DFT results

When electrons in In2GeSe [I-42d] is calculated with HSE06 + SOC, the Seebeck coefficient at 900 K (doping 1e+18 per cm³) is -187 μV/K and the Seebeck coefficient at 900 K (doping 1e+19 per cm³) is -105 μV/K.

We ran r2SCAN + SOC on electrons in half-Heusler MgCuBi [F-43m] (remark: The undoped crystal's own electrons and holes change the coefficient by 10 μV/K or more up to 10²¹ per cm³ at 300 K, up to 10²¹ at 600 K and up to 10²¹ at 900 K, and the second set's often at heavier doping and lower temperature too. Those values hang on the overlap, and on giving electrons and holes the same relaxation time. r2SCAN can close a real gap. HSE06 gives these bands no gap) and found that its Seebeck coefficient at 900 K (doping 1e+18 per cm³) is -10 μV/K, its Seebeck coefficient at 900 K (doping 1e+19 per cm³) is -10 μV/K, its Seebeck coefficient at 900 K (doping 1e+20 per cm³) is -11 μV/K and its Seebeck coefficient at 900 K (doping 1e+21 per cm³) is -18 μV/K.

When holes in NbTe4 (niobium tetratelluride) [P4/mcc] is calculated with r2SCAN + SOC (remark: The undoped crystal's own electrons and holes change the coefficient by 10 μV/K or more up to 10²¹ per cm³ at 300 K, up to 10²¹ at 600 K and up to 10²¹ at 900 K, and the second set's often at heavier doping and lower temperature too. Those values, of which some even have their sign reversed, hang on the overlap, and on giving electrons and holes the same relaxation time. r2SCAN can close a real gap. HSE06 gives these bands no gap), the Seebeck coefficient at 900 K (doping 1e+18 per cm³) is -20 μV/K, the Seebeck coefficient at 900 K (doping 1e+19 per cm³) is -20 μV/K, the Seebeck coefficient at 900 K (doping 1e+20 per cm³) is -21 μV/K and the Seebeck coefficient at 900 K (doping 1e+21 per cm³) is -25 μV/K.

When electrons in Ag2InGaTe2Se2 [C2] is calculated with HSE06 + SOC, the Seebeck coefficient at 900 K (doping 1e+18 per cm³) is -356 μV/K, the Seebeck coefficient at 900 K (doping 1e+19 per cm³) is -176 μV/K and the Seebeck coefficient at 900 K (doping 1e+20 per cm³) is -67 μV/K.

When holes in rocksalt yttrium nitride [Fm-3m] is calculated with r2SCAN + SOC (remark: The undoped crystal's own electrons and holes change the coefficient by 10 μV/K or more up to 10¹⁸ per cm³ at 600 K and up to 10¹⁹ at 900 K, and the second set's often at heavier doping and lower temperature too. Those values, of which some even have their sign reversed, hang on the gap, and on giving electrons and holes the same relaxation time. r2SCAN usually makes a gap too narrow. HSE06 gives these bands a gap of 1.07 eV), the Seebeck coefficient at 900 K (doping 1e+18 per cm³) is -99 μV/K, the Seebeck coefficient at 900 K (doping 1e+19 per cm³) is 319 μV/K, the Seebeck coefficient at 900 K (doping 1e+20 per cm³) is 301 μV/K and the Seebeck coefficient at 900 K (doping 1e+21 per cm³) is 150 μV/K.

When electrons in CaZn(AsO4)F [C2/c] is calculated with HSE06 + SOC, the Seebeck coefficient at 900 K (doping 1e+18 per cm³) is -525 μV/K, the Seebeck coefficient at 900 K (doping 1e+19 per cm³) is -328 μV/K and the Seebeck coefficient at 900 K (doping 1e+20 per cm³) is -148 μV/K.

We ran HSE06 + SOC on electrons in SrGa2Se4 (strontium selenogallate) [Cccm] and found that its Seebeck coefficient at 900 K (doping 1e+18 per cm³) is -535 μV/K, its Seebeck coefficient at 900 K (doping 1e+19 per cm³) is -341 μV/K, its Seebeck coefficient at 900 K (doping 1e+20 per cm³) is -177 μV/K and its Seebeck coefficient at 900 K (doping 1e+21 per cm³) is -73 μV/K.

When holes in Rb2LiPO4 [Cmc21] is calculated with HSE06 + SOC (remark: The holes are so heavy that they may hop rather than move in bands, which the calculation assumes), the Seebeck coefficient at 900 K (doping 1e+18 per cm³) is 843 μV/K, the Seebeck coefficient at 900 K (doping 1e+19 per cm³) is 645 μV/K, the Seebeck coefficient at 900 K (doping 1e+20 per cm³) is 446 μV/K and the Seebeck coefficient at 900 K (doping 1e+21 per cm³) is 248 μV/K.

We ran r2SCAN + SOC on electrons in Sr4PtO6 [R-3c] and found that its Seebeck coefficient at 900 K (doping 1e+18 per cm³) is -833 μV/K, its Seebeck coefficient at 900 K (doping 1e+19 per cm³) is -634 μV/K, its Seebeck coefficient at 900 K (doping 1e+20 per cm³) is -436 μV/K and its Seebeck coefficient at 900 K (doping 1e+21 per cm³) is -236 μV/K.

We ran HSE06 + SOC on holes in low-cristobalite aluminum phosphate and found that its Seebeck coefficient at 900 K (doping 1e+18 per cm³) is 831 μV/K, its Seebeck coefficient at 900 K (doping 1e+19 per cm³) is 633 μV/K, its Seebeck coefficient at 900 K (doping 1e+20 per cm³) is 435 μV/K and its Seebeck coefficient at 900 K (doping 1e+21 per cm³) is 243 μV/K.

When electrons in ThRu4P12 [Im-3] is calculated with r2SCAN + SOC (remark: The undoped crystal's own electrons and holes change the coefficient by 10 μV/K or more up to 10¹⁹ per cm³ at 300 K, up to 10²⁰ at 600 K and up to 10²⁰ at 900 K, and the second set's often at heavier doping and lower temperature too. Those values, of which some even have their sign reversed, hang on the gap, and on giving electrons and holes the same relaxation time. r2SCAN usually makes a gap too narrow. HSE06 gives these bands a gap of 0.37 eV), the Seebeck coefficient at 900 K (doping 1e+18 per cm³) is 59 μV/K, the Seebeck coefficient at 900 K (doping 1e+19 per cm³) is 43 μV/K, the Seebeck coefficient at 900 K (doping 1e+20 per cm³) is -138 μV/K and the Seebeck coefficient at 900 K (doping 1e+21 per cm³) is -210 μV/K.

When electrons in Sb2OSeS [C2/m] is calculated with r2SCAN + SOC, the Seebeck coefficient at 900 K (doping 1e+18 per cm³) is -613 μV/K, the Seebeck coefficient at 900 K (doping 1e+19 per cm³) is -422 μV/K, the Seebeck coefficient at 900 K (doping 1e+20 per cm³) is -229 μV/K and the Seebeck coefficient at 900 K (doping 1e+21 per cm³) is -59 μV/K.